DFT results

Crystal; Symmetry; System; Functional; Calculated E_g^dir [eV]
Al2AsSb; R3m; [0001] axis strained uniaxially by +2%; hybrid DFT (HSE06); 1.066
Ba4LuO10Y3; Cm; -; DFT (r2SCAN); 3.135